HfPdAuZn (#216), Mössbauer signal from 197Au nuclei by r2SCAN -> gold quadrupole splitting Δ 0.00 mm/s